r²SCAN+D4 gives Br1 Hg2 O1 (C2/c) a ΔHf of -0.46 eV/atom.
PET-OMat-S (machine-learned potential) gives Ag2 As2 Eu1 Sr1 (P-3m1) a volume of 24.8 A^3/atom.
r²SCAN+rVV10 predicts that Bi2 Nb3 Te5 (I-43m) (remark: the crystal is unstable) has an energy of decomposition releasing solid tellurium of 0.27 eV per Te atom.
DFT-r2SCAN gives La2Zn3Al (P6/mmm) a largest atom-resolved magnetic moment of 0.16 μB, a magnetization of 0.08 T, a magnitude of the spin polarisation of the Fermi-level density of states of 19 % and an energy by which FM order is favored over the best competing order of 9 meV per magnetic atom.
DFT-PBE predicts that Ge2 Si1 (Fm-3m) has a ΔHf of 0.39 eV/atom.
r²SCAN+U predicts that ferric oxide (Fe2O3) (P3m1) has a crystallographic density Dx of 4.77 g/cm3 and an energy relative to competing phases of 83 meV/atom. In experiments on Fe2O3 (hematite, R-3c), the density is 5.25 g/cm³.
r²SCAN+rVV10 predicts that thallium fluoride (TlF) (Pbcm) has an εs of 20.0.
DFT-r2SCAN predicts that Ag2 Bi2 Sr1 (P4/nmm) has a volume of 28.4 A^3/atom.
DFT-PBEsol predicts that the Fe1 Ti1(110) surface (Pm-3m) (12.4 Å thick film) (remark: doubtful) has an avg. NN distance rNN of 2.468 Å, a slab thickness between the outermost nuclei of 10.37 Å and a shortest nearest-neighbor distance of 2.365 Å.
DFT-r2SCAN gives BaN (C2/m) a ΔHf of -0.59 eV/atom.
DFT-PBEsol gives O1 Ti3 (P6322) an ω_log of 22.8 meV, an intrinsic London penetration depth of 107 nm, a superconducting coherence length in the clean limit of 47 nm, a superconducting gap anisotropy on the Fermi surface of 21 % and an electron–phonon coupling constant times mean square phonon energy of 452 meV².
DFT-PBE gives Gd1 Os2 Si2 (I4/mmm) a crystallographic density Dx of 11.57 g/cm3, a cohesion energy of 6.62 eV/atom and a density of states at the Fermi energy of 0.60 per eV per atom.